First-principles data

HISS run on Ba2Au4ZnGaIn2 (space group C222) finished: unit cell volume = 498.3 Å³, number of atoms in the cell = 20
PBEsol run on K2Li2ThO4 (potassium lithium thorium oxide) (space group C2/m, #12) finished: unit cell volume = 285.5 Å³, number of atoms in the cell = 18
r2SCAN run on Sc3ZrN (scandium zirconium nitride) (space group P63/mmc, #194) finished: volume of the unit cell (20 atoms) = 382.2 Å³
r2SCAN run on Ag3WO3F3 (space group R3, #146) finished: unit-cell volume (hexagonal axes) = 420.8 Å³, number of atoms in the cell = 30